Simulation summary

YIrGe [P-62m] by r²SCAN => E above hull 32 meV per atom, E_coh per atom 6.03 eV per atom, density of states at the Fermi energy 0.27 per eV per atom, band value of the electronic specific heat coefficient 1.92 mJ/(mol K²), mass density 10.66 g/cc, ΔE_f with SOC -0.973 eV per atom
CoNi₂Pt [I4/mmm, no. 139] by r²SCAN => E above hull 34 meV per atom, E_coh per atom 5.00 eV per atom, density of states at the Fermi energy 1.05 per eV per atom, band value of the electronic specific heat coefficient 9.88 mJ/(mol K²), mass density 12.91 g/cc, ΔE_f with SOC -0.068 eV per atom
Bi₄CaSr [Pm, no. 6] by r2SCAN+rVV10 => E above hull 4 meV per atom, E_coh per atom 3.07 eV per atom, density of states at the Fermi energy 0.26 per eV per atom, band value of the electronic specific heat coefficient 3.66 mJ/(mol K²), mass density 8.34 g/cc, ΔE_f with SOC -0.678 eV per atom
ZrTi2AuO [P4/mmm] by r²SCAN => E above hull 31 meV per atom, E_coh per atom 5.66 eV per atom, density of states at the Fermi energy 0.40 per eV per atom, band value of the electronic specific heat coefficient 4.75 mJ/(mol K²), mass density 8.70 g/cc, ΔE_f with SOC -1.421 eV per atom
NiIr [R-3m] by r²SCAN => E above hull 90 meV per atom, E_coh per atom 5.82 eV per atom, density of states at the Fermi energy 1.10 per eV per atom, band value of the electronic specific heat coefficient 5.20 mJ/(mol K²), mass density 16.39 g/cc, ΔE_f with SOC 0.062 eV per atom
Ga₄PdY [Cmcm, no. 63] by r²SCAN => E above hull 26 meV per atom, E_coh per atom 3.88 eV per atom, density of states at the Fermi energy 0.26 per eV per atom, band value of the electronic specific heat coefficient 3.66 mJ/(mol K²), mass density 7.29 g/cc
NbRh₄Ti₃ [Pmma, no. 51] by r²SCAN => E above hull 78 meV per atom, E_coh per atom 5.96 eV per atom, density of states at the Fermi energy 0.89 per eV per atom, band value of the electronic specific heat coefficient 16.80 mJ/(mol K²), mass density 8.93 g/cc
Nb₂W [I4/mmm, no. 139] by r²SCAN => E above hull 14 meV per atom, E_coh per atom 6.97 eV per atom, density of states at the Fermi energy 0.99 per eV per atom, band value of the electronic specific heat coefficient 6.99 mJ/(mol K²), mass density 11.89 g/cc, ΔE_f with SOC -0.014 eV per atom
AgPt₂Zn₂ [P4/mbm, no. 127] by r²SCAN => E above hull 83 meV per atom, E_coh per atom 3.86 eV per atom, density of states at the Fermi energy 0.25 per eV per atom, band value of the electronic specific heat coefficient 2.90 mJ/(mol K²), mass density 13.47 g/cc, ΔE_f with SOC -0.395 eV per atom
TiV2B [Cmcm] by r²SCAN => E above hull 96 meV per atom, E_coh per atom 5.46 eV per atom, density of states at the Fermi energy 0.84 per eV per atom, band value of the electronic specific heat coefficient 7.88 mJ/(mol K²), mass density 5.47 g/cc
MgZn2-type ScTc₂ by r²SCAN => E above hull 0.0 meV per atom, E_coh per atom 5.84 eV per atom, density of states at the Fermi energy 1.04 per eV per atom, band value of the electronic specific heat coefficient 7.38 mJ/(mol K²), mass density 7.95 g/cc
Ca3Ir4Ga4 [I-43m] by r²SCAN => E above hull 3 meV per atom, E_coh per atom 4.86 eV per atom, density of states at the Fermi energy 0.39 per eV per atom, band value of the electronic specific heat coefficient 10.0 mJ/(mol K²), mass density 8.77 g/cc, ΔE_f with SOC -0.656 eV per atom
CrFeGe2 [P21] by r²SCAN => E above hull 93 meV per atom, E_coh per atom 3.91 eV per atom, density of states at the Fermi energy 0.27 per eV per atom, band value of the electronic specific heat coefficient 2.56 mJ/(mol K²), mass density 7.81 g/cc
Ag2TeO4 [C2/m] by r²SCAN => E above hull 44 meV per atom, E_coh per atom 3.40 eV per atom, density of states at the Fermi energy 0.05 per eV per atom, band value of the electronic specific heat coefficient 0.91 mJ/(mol K²), mass density 7.16 g/cc, ΔE_f with SOC -0.624 eV per atom
Ra2YbB6O12 [R-3] by r²SCAN => E above hull 0.0 meV per atom, E_coh per atom 6.50 eV per atom, density of states at the Fermi energy 0.15 per eV per atom, band value of the electronic specific heat coefficient 7.3 mJ/(mol K²), mass density 5.36 g/cc, ΔE_f with SOC -2.867 eV per atom
IrSn₃Sr₃ [C2/m, no. 12] by r²SCAN => E above hull 23 meV per atom, E_coh per atom 3.87 eV per atom, density of states at the Fermi energy 0.53 per eV per atom, band value of the electronic specific heat coefficient 8.68 mJ/(mol K²), mass density 6.36 g/cc, ΔE_f with SOC -0.685 eV per atom